DFT results

As1 P1 Rb2 Zn2 (P-6m2), vacant Rb site; DD-RSH-CAM; (0/1-) thermodynamic transition level above the valence band edge: 0.05 eV; (0/1-) thermodynamic transition level below the conduction band edge: 1.37 eV
neodymium diselenide (P4/nmm); DFT-r2SCAN; interband imaginary permittivity ε″ at 3 eV: 2.7; interband imaginary permittivity ε″ at 5 eV: 13